DFT results

SrHgSn (F-43m)
functional: r²SCAN+rVV10
K0: 44 GPa

Rb2CaMgBi2 (P-4m2)
functional: SOGGA
K0: 19 GPa

Sc3C2F (Immm)
functional: DFT-r2SCAN
K0: 135 GPa

MnFeInGa (Pmmm)
functional: DFT-PBEsol
K0: 128 GPa

Cd13TeS12 (R-3)
functional: r²SCAN+rVV10
K0: 82 GPa

Cd2Cr4TeS7 (R3m)
functional: DFT-r2SCAN
K0: 82 GPa

Sr2Zn2AsP2 (C2/m)
functional: DFT-r2SCAN
K0: 59 GPa

Ba4PtBi2 (I-42d)
functional: r²SCAN+rVV10
K0: 29 GPa